First-principles data

Within r2SCAN meta-GGA, HfSe (P-6m2, no. 187) is found to have a unit cell volume (2 atoms) of 38.66 Å³. Ba2CdSeO6 (Fm-3m, no. 225) was studied in r2SCAN meta-GGA, where its volume of the unit cell equals 548.4 Å³ and its number of atoms in the cell equals 40. Within r2SCAN meta-GGA, NiGeS (R3, no. 146) is found to have a unit cell volume (hexagonal axes, Z = 12) of 532.8 Å³. Rb2AuCuO2 (C2/m, no. 12) was studied in SevenNet-0 (machine-learned potential), where its volume of the unit cell (Z = 2) equals 312.3 Å³. Within r2SCAN meta-GGA, Mn3BiN (P-4m2) is found to have a conventional cell volume of 78.40 Å³ and a number of formula units Z of 1. Y2SbSe (C2/m, no. 12) was studied in DFT (PBEsol), where its unit-cell volume equals 206.4 Å³, its number of formula units Z equals 2 and its volume per atom equals 25.81 Å³. Ti3AlIr4Co16 (P-43m, no. 215) was studied in r2SCAN meta-GGA (remark: doubtful), where its conventional cell volume (Z = 1) equals 290.3 Å³. Sr3PdAl3Ge2 (P-62m) was studied in DFT (PBEsol), where its volume of the unit cell (Z = 1) equals 201.2 Å³. As2Se3 (R-3m, no. 166) was studied in PBE+D3, where its unit cell volume (hexagonal axes, 15 atoms) equals 352.8 Å³ and its volume per atom equals 23.52 Å³. AuAg2Sn (P-6m2) was studied in vdW-DF-cx, where its unit-cell volume (Z = 1) equals 75.67 Å³ and its volume per atom equals 18.92 Å³. Within r2SCAN meta-GGA, GdPd2Hg (Fm-3m, no. 225) is found to have a cell volume V (Z = 4) of 311.0 Å³ and a volume per atom of 19.44 Å³. Within r2SCAN+D4, MoPo2 (P63/mmc) is found to have a unit cell volume (Z = 2) of 168.9 Å³.